1. SrYOsO6 [P-31c]: HSE06 theoretical direct band gap 0.73 eV
2. Ba4CaCu2V4F28 [C2]: r2SCAN+U theoretical direct band gap 0.57 eV, theoretical E_g^SOC 0.57 eV
3. Sn2OF2 [P2_1/m]: HSE06 theoretical direct band gap 3.52 eV, theoretical E_g^SOC 2.10 eV, theoretical E_g^dir (with SOC) 3.51 eV
4. Hg3Te2Br2 [I213]: r2SCAN+rVV10 theoretical direct band gap 2.04 eV [observed: band gap 2.7 eV (cubic)]